{"formula": "C18H10Cl2O2S2", "sg": "No. 2", "xc": "r2SCAN+rVV10", "effective mass of electrons [mₑ]": 10.00}
{"formula": "PtSn2Ti2S10", "sg": "No. 164", "xc": "HSE", "effective mass of electrons [mₑ]": 0.90}
{"formula": "C8H7BrO2", "sg": "No. 2", "case": "-1% equibiaxial strain in (001)", "xc": "HSE06+D3(BJ)", "effective mass of electrons [mₑ]": 6.23}
{"formula": "CdCsAs", "sg": "No. 129", "xc": "r2SCAN+rVV10", "effective mass of electrons [mₑ]": 0.25}